Computed values

Crystal & Space group & Method & Bulk modulus K [GPa] \\
\hline
Sn₃BiAs₄ & Cmmm & r2SCAN+rVV10 & 74 \\
HfTa₂CN₂ & Immm & PBEsol & 308 \\
HgBeTe2 & I-42d & r2SCAN+rVV10 & 52 \\
MgZnBe2Se4 & I-4 & PET-MAD-S 1.6+D3(BJ) (machine-learned potential) & 66 \\
Bi₃SbS₄Te₂ & Pm & HSE06+D3(BJ) & 41 \\
Au₇Zn & Fm3̄m & r2SCAN+rVV10 & 161 \\
ScZr4Al & Cmmm & PET-MAD-S 1.6 (machine-learned potential) & 74 \\
YCo₂GeC & Cmcm & r2SCAN & 152 \\
LaBr₂Cl & P2₁/m & r2SCAN+rVV10 & 35 \\
La₂AuGe & Fm3̄m & PET-OMat-S (machine-learned potential) & 60 \\
ScZr₂N₃ & I4/mmm & r2SCAN & 249 \\
Mg₂ScSbO₆ & R3 & r2SCAN & 172 \\